r2SCAN shifted to the HSE06 gap predicts that K2ZnSn (space group Cmcm) has a refractive index along the a axis at 589 nm of 3.57, a RI at 589 nm (along b) of 5.14 and a n (E ∥ c, λ = 589 nm) of 4.76.